Computed values

With r²SCAN+rVV10, we obtain for KLaGeSe4 (No. 4) a K 3p electron count per atom (filled states) of 6.0, a normalized first moment of the occupied K 3p projected density of states about the VBM of -13.35 eV, a La 5d electron count per atom (filled states) of 1.7, a La 4f electron count per atom (filled states) of 0.2, a normalized first moment of the occupied La 4f projected density of states about the VBM of -1.10 eV and a Ge 4s electron count per atom (filled states) of 1.2. With DFT-r2SCAN, we obtain for intermetallic HoNiGa2 (No. 63) a Ho 5d electron count per atom (filled states) of 2.2, a Ho 5d-band center vs. EF (occupied states) of -2.57 eV, a Ni 3d electron count per atom (filled states) of 8.8, a Ni 3d-band center vs. EF (occupied states) of -1.99 eV, a Ga 4s electron count per atom (filled states) of 1.1 and a Ga 4s-band center vs. EF (occupied states) of -6.68 eV. Calculations on Y2CoGe3 (yttrium cobalt germanide) (No. 8) with DFT-r2SCAN yield a Ge 4p electron count per atom (filled states) of 2.8 and a Ge 4p-band center vs. EF (occupied states) of -3.06 eV. With DFT-r2SCAN, we obtain for intermetallic Pd4InBi (No. 12) a Bi 6s electron count per atom (filled states) of 1.8, a Bi 6s-band center vs. EF (occupied states) of -10.97 eV, a Bi 6p electron count per atom (filled states) of 3.0 and a Bi 6p-band center vs. EF (occupied states) of -3.78 eV. Calculations on BiAlTeO6 (No. 163) with DFT-r2SCAN yield a Te 5s electron count per atom (filled states) of 0.7, a normalized first moment of the occupied Te 5s projected density of states about the VBM of -10.00 eV, a Te 5p electron count per atom (filled states) of 1.3, a normalized first moment of the occupied Te 5p projected density of states about the VBM of -5.96 eV, an O 2p electron count per atom (filled states) of 5.1 and a normalized first moment of the occupied O 2p projected density of states about the VBM of -3.21 eV. Calculations on C8H17B10NO (No. 4) with r²SCAN+rVV10 yield a C 2p electron count per atom (filled states) of 2.9, a normalized first moment of the occupied C 2p projected density of states about the VBM of -4.79 eV, a H 1s electron count per atom (filled states) of 0.8, a normalized first moment of the occupied H 1s projected density of states about the VBM of -3.89 eV, a B 2p electron count per atom (filled states) of 2.2 and a normalized first moment of the occupied B 2p projected density of states about the VBM of -3.39 eV. Calculations on Sc3Hf2Co2 (C2/m) with DFT-r2SCAN yield a Sc 3d electron count per atom (filled states) of 1.9, a Sc 3d-band center vs. EF (occupied states) of -1.48 eV, a Hf 5d electron count per atom (filled states) of 3.1, a Hf 5d-band center vs. EF (occupied states) of -1.68 eV, a Co 3d electron count per atom (filled states) of 7.9 and a Co 3d-band center vs. EF (occupied states) of -2.00 eV. Calculations on Na2LiAlAs2 (sodium lithium aluminum arsenide) (No. 64) with DFT-r2SCAN yield an Al 3p electron count per atom (filled states) of 2.0, an As 4s electron count per atom (filled states) of 1.6, a normalized first moment of the occupied As 4s projected density of states about the VBM of -9.96 eV, an As 4p electron count per atom (filled states) of 4.4 and a normalized first moment of the occupied As 4p projected density of states about the VBM of -1.77 eV.